Within DFT-HSE06, Au2In2Te3Se (P1) (remark: doubtful: it includes the strain energy of another functional's geometry) is found to have an energy of mixing from AuInTe2 and AuInSe2 in the P1 structure of 12.42 meV/atom.